Calculated properties

[r2SCAN+rVV10 with HSE06 band edges] film of ZnO (11-20) on ferroelectric orthorhombic ZrO2 (210): valence band discontinuity ΔEv (positive if higher in ZnO) = 0.67 eV, conduction band discontinuity ΔEc (positive if higher in ZnO) = -2.31 eV
[r2SCAN+rVV10 with HSE06 band edges] film of BAs (110) on LiF (100): valence band discontinuity ΔEv (positive if higher in BAs) = 4.31 eV, conduction band discontinuity ΔEc (positive if higher in BAs) = -5.79 eV